Simulation summary

Rb4LiI5 [R-3m]
functional: r²SCAN+rVV10
nearest neighbours (Li–I): 3.23 Å
nearest neighbours (Rb–I): 3.61 Å

HfTiCu [P4/nmm]
functional: r2SCAN meta-GGA
nearest neighbours (Ti–Cu): 2.65 Å
nearest neighbours (Hf–Cu): 2.87 Å

Ti7Ga3 [C2/m]
functional: r2SCAN meta-GGA
nearest neighbours (Ti–Ga): 2.73 Å
nearest neighbours (Ti–Ti): 2.74 Å

BeZnSi₂As₄ [I4̄]
functional: r2SCAN meta-GGA
nearest neighbours (Be–As): 2.28 Å
nearest neighbours (Si–As): 2.36 Å
nearest neighbours (Zn–As): 2.42 Å

La₂ScSbO₇ [Imma]
functional: r2SCAN meta-GGA
nearest neighbours (Sb–O): 1.98 Å
nearest neighbours (Sc–O): 2.12 Å
nearest neighbours (La–O): 2.29 Å

Sn5SeS4 [C2/m]
functional: r²SCAN+rVV10
nearest neighbours (Sn–S): 2.84 Å
nearest neighbours (Sn–Se): 2.96 Å

MgPu₂Cl₆ [C2/m]
functional: r²SCAN+rVV10
nearest neighbours (Mg–Cl): 2.52 Å
nearest neighbours (Pu–Cl): 2.79 Å

ScBi (scandium monobismuthide) [P6₃/mmc]
functional: r²SCAN+rVV10
nearest neighbours (Sc–Bi): 3.01 Å

Co₃Ni₅ [Cmmm]
functional: r2SCAN meta-GGA
nearest neighbours (Co–Co): 2.42 Å
nearest neighbours (Ni–Ni): 2.44 Å
nearest neighbours (Co–Ni): 2.46 Å

TaV₆Al [Amm2]
functional: r2SCAN meta-GGA
nearest neighbours (V–V): 2.51 Å
nearest neighbours (Ta–V): 2.65 Å
nearest neighbours (V–Al): 2.65 Å

YRhP [P2₁3]
functional: r2SCAN meta-GGA
nearest neighbours (Rh–P): 2.27 Å
nearest neighbours (Y–P): 2.87 Å

YMnCuSi2 [I-4m2]
functional: r2SCAN meta-GGA
nearest neighbours (Si–Si): 2.38 Å
nearest neighbours (Cu–Si): 2.42 Å
nearest neighbours (Mn–Si): 2.42 Å
nearest neighbours (Y–Si): 3.06 Å